Computed values

Crystal, Theory, Work of separation (WoS) [J m-2], Shortest distance across the interface [Å], ΔΦ (TiRu relative to CoSi2) [eV]
Fm-3m CoSi2(111) covered by Pm-3m TiRu(111), r2SCAN+rVV10, 4.21, 2.20, -0.989